DFT results

Mg11Ag4Zn9 [Cmmm, orthorhombic] by r2SCAN meta-GGA → silver electric field gradient (Vzz) 2.88 ×10²¹ V/m², Ag quadrupolar asymmetry parameter ηQ 0.78
TmMgSn [I4/mmm, tetragonal] by r2SCAN meta-GGA → imaginary part of the dielectric constant due to interband transitions at 3 eV 14, imaginary part of the dielectric constant due to interband transitions at 5 eV 7.9
Ba2CaCuGa2F14 [C2/c, monoclinic] by r2SCAN+U → average volume per atom 13.4 Å³/atom
K2SrP4O12 [I-4], interstitial K, in the growth that favours it most by r2SCAN with HSE06 band edges (remark: further charges may be stable) → formation energy for EF in the middle of the band gap 0.05 eV
Cu2ZnCl4 [I-42m, tetragonal] by r2SCAN meta-GGA → mass density 3.665 g/cm^3, mean nearest-neighbor separation 2.291 Å, length of lattice vector a 5.368 Å, length of lattice vector c 10.51 Å, mean distance d_avg of the 3 nearest atoms from the Cl site 2.306 Å
C4H6Cl4N2Te [P-1, triclinic] by r2SCAN+rVV10 → CBM effective mass 2.20 m₀
CaRu4P12 skutterudite by r2SCAN meta-GGA → E_form -0.67 eV/atom
SrLa2MnAl2O9 [I4/mmm, tetragonal] by HSE06 hybrid DFT → E_form -3.05 eV/atom